Simulation summary

When LaHfO₂N in Pnma is calculated with PBEsol, harmonic, the lowest optical phonon at Γ (negative if imaginary) by PBEsol is 70 cm⁻¹, the highest phonon at Γ without the LO shift by PBEsol is 778 cm⁻¹, the lowest phonon among the waves that double the cell (negative if imaginary) by PBEsol is 54 cm⁻¹, the most imaginary phonon (negative, or 0 if there is none) by PBEsol is 0 cm⁻¹, the top of the phonon spectrum by PBEsol is 778 cm⁻¹ and the mean phonon frequency by PBEsol is 299 cm⁻¹.